Simulation summary

## RbAg2FeV2O8 (P-3, trigonal)
r²SCAN+U results
volume: 14 Å³/atom

## cubic LiRhO2, n-type carriers
HSE06 + spin-orbit coupling results
highest power factor over relaxation time (300 K): 24 ×10¹⁰ W/(m K² s)
highest power factor over relaxation time (600 K): 56 ×10¹⁰ W/(m K² s)
highest power factor over relaxation time (900 K): 75 ×10¹⁰ W/(m K² s)

## Ti2TcO6 (P21/c, monoclinic)
r²SCAN+U results
bulk modulus: 233 GPa

## Li2SrNpCl8 (P2/m)
r²SCAN+rVV10 results
hole mass (normal to the bc plane): 6.3 m_e
hole mass (along c): 15 m_e
hole mass (along b): 30 m_e

## MoCuAl4 (R-3m, rhombohedral)
PBEsol results
volume: 17 Å³/atom

## Rb2Al2O(OH)6 (Aea2, orthorhombic)
r2SCAN results
calculated least direct gap: 5.18 eV

## BaSrIn4 (Imm2)
r2SCAN results
resistivity times mean free path along worst axis: 71.0 ×10⁻¹⁶ Ω m²

## Ba2IrZnO6 (Fm-3m, cubic), -1% equibiaxial strain in (001)
PBEsol results
remark: not the ground state; without LO-TO splitting
highest zone-center phonon frequency: 739 cm-1

## clinobarylite (BaBe2Si2O7), small hole polaron
r2SCAN results
trapping energy: 0.97 eV
level above valence band: 2.41 eV
distortion energy: 1.44 eV

## Sc2Pt4Al3 (Cmce, orthorhombic)
r2SCAN results
permittivity at 633 nm (ε1): -2.2
permittivity at 633 nm (ε2): 17

## HfCrIr2 (P4/mmm, tetragonal)
r²SCAN + spin-orbit coupling results
orbital moments (spins along c, Cr): 0.040 μB
orbital moments (spins along a, Cr): 0.046 μB

## PuPtIn (P-62m)
r2SCAN results
field gradient's asymmetry (In): 0.47

## Ca2LaAu2 (P4/mbm, tetragonal)
r2SCAN results
mean Bader basin volume (Ca): 15.5 Å³
mean Bader basin volume (La): 33.6 Å³
mean Bader basin volume (Au): 37.6 Å³

## Sr4Hf3SnO12 (P-1), Sb on Sn's site
r²SCAN with HSE06 band edges results
zero phonon line (hole capture at charge -1): 4.00 eV
relaxation energy (hole capture at charge -1): 1.14 eV
mean phonon energy (hole capture at charge -1): 74 meV
lower bound on the Huang Rhys factor (hole capture at charge -1): 15.4
emission peak if radiative (hole capture at charge -1): 2.86 eV

## TaN (110)/GeSe monolayer
r²SCAN+rVV10 results
remark: the sheet didn't stay whole
unrelaxed work of separation: 3.808 J/m²
spacing: 2.408 Å
work function of the contact: 4.434 eV
change of vacuum level on adding the sheet: 0.259 eV

## Rb3GaSe3 (C2/m, monoclinic)
r²SCAN+rVV10 results
mean electron effective mass: 0.30 m_e